formula  symmetry  case  theory  result  observed
tetragonal CaZnSbF  P4/nmm  -  PBEsol  lowest Γ-point phonon frequency excluding acoustic modes (imaginary reported as negative) 47.96 cm⁻¹; average linear CTE at 300 K 19.00 ppm/K; Grüneisen constant γ at 300 K 1.562; CP(T = 300 K) 97.04 J/(mol K); standard entropy at 298.15 K 143.92 J/(mol K)  -
cubic copper (Cu)  Fm-3m  -  PBEsol  average linear CTE at 300 K 14.22 ppm/K; Grüneisen constant γ at 300 K 2.033; CP(T = 300 K) 24.25 J/(mol K); standard entropy at 298.15 K 31.33 J/(mol K)  linear thermal expansion coefficient = 17.7 10⁻⁶/K (annealed), Grüneisen parameter = 1.96 (derived from expansion, compressibility and heat capacity), heat capacity = 24.5 J/(mol K) (solid), standard entropy = 33 J/(mol K) (298 K)
rock salt scandium phosphide (ScP)  Fm-3m  -  PBEsol  average linear CTE at 300 K 9.248 ppm/K; Grüneisen constant γ at 300 K 1.433; CP(T = 300 K) 44.40 J/(mol K); standard entropy at 298.15 K 45.72 J/(mol K)  -
CrB-type niobium monoboride  Cmcm  -  PBEsol with the coupling to phonons  Sommerfeld constant γ 1.38 mJ/(mol K²)  Sommerfeld coefficient = 1.55 mJ/(mol K²)
cubic ordered NaBr0.25Cl0.75  Pm-3m  -  PET-OMAD-S (machine-learned potential)  average linear CTE at 300 K 40.76 ppm/K; Grüneisen constant γ at 300 K 1.710; CP(T = 300 K) 51.14 J/(mol K); standard entropy at 298.15 K 76.74 J/(mol K)  -
tetragonal CsCuBr2  I-4m2  temperature: 300  PET-OMAD, anharmonic (SCPH), at 300 K (on a structure that the potential relaxed and DFT didn't)  SCPH atomic volume at 300 K using a machine learning interatomic potential 29.88 A^3/atom; MLP-based SCPH phonon entropy Sph at 300 K 197.6 J/(mol K)  -
L12 Ag3Au  -  -  PET-OMAD-S (machine-learned potential)  average linear CTE at 300 K 15.55 ppm/K; Grüneisen constant γ at 300 K 2.363; CP(T = 300 K) 100.40 J/(mol K); standard entropy at 298.15 K 167.52 J/(mol K)  -
A15 V3Ir  Pm-3n  -  PBEsol  lowest Γ-point phonon frequency excluding acoustic modes (imaginary reported as negative) 136.4 cm⁻¹; average linear CTE at 300 K 6.221 ppm/K; Grüneisen constant γ at 300 K 1.674; CP(T = 300 K) 93.56 J/(mol K); standard entropy at 298.15 K 107.56 J/(mol K)  -
tetragonal KOH·2H2O  P4mm  -  PET-MAD, harmonic (on a structure that the potential relaxed and DFT didn't)  first phononic band gap edge ratio from a machine-learned interatomic potential (upper/lower, 1 when there is no gap) 1.22; ZPE (MLIP) 194.5 meV atom⁻¹; vibrational entropy at 298 K from a machine-learning potential 148.5 J/(mol K); harmonic vibrational heat capacity at T = 298 K using a machine-learning force field (MLFF) 115.2 J/(mol K)  KOH(H2O)2 (phase not stated): standard entropy = 36 cal/(mol K) (298.15 K)
Heusler HfNi2Ga  -  -  PET-OMAD-S (machine-learned potential)  lowest Γ-point phonon frequency excluding acoustic modes (imaginary reported as negative) 118.5 cm⁻¹; average linear CTE at 300 K 14.08 ppm/K; Grüneisen constant γ at 300 K 2.331; CP(T = 300 K) 98.48 J/(mol K); standard entropy at 298.15 K 150.32 J/(mol K)  -
BaAg2S2  P-3m1  element: Ag  PBEsol, harmonic, at constant volume  isochoric heat capacity at T = 298 K from harmonic lattice dynamics (DFT-PBEsol) 119.5 J/(mol K)  -
cubic Cs2LaNpO6  Fm-3m  -  r2SCAN, harmonic  band-edge frequency ratio f_upper/f_lower of the first phononic bandgap calculated with r2SCAN (1 if no gap exists) 1.21; zero-point energy (ZPE) calculated with r2SCAN 44.3 meV atom⁻¹; r2SCAN phonon entropy Sph(298 K) 292 J/(mol K); harmonic phonon specific heat Cph at 298 K using the r2SCAN functional 217 J/(mol K); r2SCAN octahedral tilt mode frequency (negative if imaginary) 146 cm⁻¹  -
rhombohedral Ca2PtTe  R-3m  temperature: 300  PET-OMat, anharmonic (SCPH), at 300 K, on a structure that the potential relaxed and DFT didn't  SCPH atomic volume at 300 K using a machine learning interatomic potential 29.26 A^3/atom; MLP-based SCPH phonon entropy Sph at 300 K 178.4 J/(mol K)  -
triclinic RbInSn2Te6  P1  element: Rb  a learned potential, harmonic, at constant volume, on a structure that the potential relaxed and DFT didn't  harmonic vibrational heat capacity at T = 298 K using a machine-learning force field (MLFF) 243 J/(mol K)  -
orthorhombic MnPu2N3  Immm  -  PBEsol, harmonic  harmonic lattice entropy at 298 K from PBEsol phonons 143.4 J/(mol K); PBEsol-calculated frequency of the lowest-lying cell-doubling phonon (negative for an unstable mode) 58 cm⁻¹; highest Γ-point phonon frequency without LO-TO splitting (PBEsol) 804 cm⁻¹; centroid of the PBEsol phonon density of states 298 cm⁻¹; phonon zero-point energy (ZPE) with the PBEsol functional 55.4 meV atom⁻¹; PBEsol first phonon gap edge ratio (upper/lower, 1 if gapless) 1.52  -
layered α-lithium aluminate (LiAlO2)  -  -  PBEsol  lowest Γ-point phonon frequency excluding acoustic modes (imaginary reported as negative) 256.7 cm⁻¹; average linear CTE at 300 K 12.03 ppm/K; CTE perpendicular to c at 300 K 9.510 ppm/K; linear thermal expansion coefficient parallel to the c axis at 300 K 17.07 ppm/K; Grüneisen constant γ at 300 K 1.471; CP(T = 300 K) 69.40 J/(mol K)  heat capacity = 67.83 J/(mol K) (α, 298.15 K); LiAlO2 (phase not stated): linear thermal expansion coefficient = 12.4 10⁻⁶/K (298 to 1273 K); LiAlO2 (γ, P41212): linear thermal expansion coefficient = 15 10⁻⁶/K (single crystal, along c)
monoclinic Li9Zn2P2F7  Pm  -  r2SCAN, harmonic  r2SCAN phonon entropy Sph(298 K) 398 J/(mol K); min. cell-doubling phonon freq. (r2SCAN, imaginary as negative) 13 cm⁻¹; ω_max(Γ) (r2SCAN, no LO-TO splitting) 646 cm⁻¹; avg. phonon freq. (DFT, r2SCAN) 306 cm⁻¹; zero-point energy (ZPE) calculated with r2SCAN 56.9 meV atom⁻¹; softest unstable phonon frequency calculated with the r2SCAN functional (negative, or 0 if there is none) 0 cm⁻¹  -
rhombohedral Ti6HCl12  R-3  double counting: following, kelvin: 600  PBEsol+DMFT at 600 K  share of the density of states projected onto magnetic ions at the poorer gap edge in dynamical mean-field theory (0 if there is no gap or a wide band sets it) 0.0 %; electronic heat capacity coefficient by DMFT 87 mJ/(mol K²)  -
orthorhombic HfBe  Cmmm  -  PET-OMAD-S (machine-learned potential)  average linear CTE at 300 K 6.899 ppm/K; Grüneisen constant γ at 300 K 1.139; CP(T = 300 K) 41.70 J/(mol K); standard entropy at 298.15 K 50.90 J/(mol K)  -
rock salt calcium oxide (CaO)  Fm-3m  at 4 GPa  PET-OMAD-S (machine-learned potential)  average linear CTE at 300 K 10.33 ppm/K; Grüneisen constant γ at 300 K 1.492; CP(T = 300 K) 42.34 J/(mol K); standard entropy at 298.15 K 39.24 J/(mol K)  CaO (Fm-3m) at ambient pressure: linear thermal expansion coefficient = 13.1 10⁻⁶/K, Grüneisen parameter = 1.27; CaO (cubic, Fm-3m) at ambient pressure: standard entropy = 9.5 cal/(mol K); CaO (lime, Fm-3m) at ambient pressure: heat capacity = 42.8 J/(mol K) (298 K)
NiAs-type barium oxide (BaO)  -  -  a learned potential, harmonic, on a structure that the potential relaxed and DFT didn't  first phononic band gap edge ratio from a machine-learned interatomic potential (upper/lower, 1 when there is no gap) 1; ZPE (MLIP) 34.2 meV atom⁻¹; vibrational entropy at 298 K from a machine-learning potential 65.4 J/(mol K)  BaO (phase not stated): standard entropy = 16.8 cal/(mol K) (298 K, nonstoichiometric phase)
Ba3SnO  P63/m  element: Ba  PET-OMAD, harmonic, at constant volume, on a structure that the potential relaxed and DFT didn't  harmonic vibrational heat capacity at T = 298 K using a machine-learning force field (MLFF) 121.0 J/(mol K)  -
AlCl3  R-3c  -  PET-OMAD-S (machine-learned potential)  standard entropy at 298.15 K 111.88 J/(mol K)  AlCl3 (C2/m): standard entropy = 110.7 J/(mol K) (298.15 K)
B2 RuAl  Pm-3m  at 3 GPa  PBEsol  average linear CTE at 300 K 7.364 ppm/K; Grüneisen constant γ at 300 K 1.796; CP(T = 300 K) 45.52 J/(mol K); standard entropy at 298.15 K 49.80 J/(mol K)  -